Calculated properties

DFT (r2SCAN) predicts that Fe2NiGa in F-43m has a unit cell volume (16 atoms) of 187.2 Å³ and a volume per atom of 11.70 Å³.
r2SCAN+rVV10 predicts that Zr₂AsF₂ in P3̄m1, No. 164 has a unit cell volume (Z = 1) of 79.60 Å³.
PET-OMat-S (machine-learned potential) predicts that β-AlCo has a unit cell volume (2 atoms) of 23.18 Å³ and a volume per atom of 11.59 Å³.
DFT (r2SCAN) gives W₃Ba₄TeO₁₆ in P4̄, No. 81 a unit cell volume of 405.1 Å³ and a number of atoms in the cell of 24.